CaFeO3 (Pnma) by r2SCAN+U → cell volume (20 atoms) 214.2 Å³, volume per atom 10.71 Å³
PtCoNiCu3 (Cm) by DFT-PBEsol → cell volume 283.1 Å³, number of atoms in the cell 24, volume per atom 11.79 Å³
Ti3TaCd2C2 (P3m1) by GAM → cell volume 122.1 Å³, number of formula units Z 1, volume per atom 15.26 Å³
Rb2LiAuH6 (I4/mmm) by DFT-PBEsol → cell volume 305.5 Å³, number of atoms in the cell 20